Computed values

Within r2SCAN+rVV10, AlLiSi₂N₄ in #7 is found to have a cell volume per atom of 9.7 A^3/atom.
Within r2SCAN+rVV10, CaP15 in P-1 is found to have an elastic stiffness C45 of -2.1 GPa, an elastic stiffness C46 of -3.8 GPa and an elastic stiffness C56 of -6.0 GPa.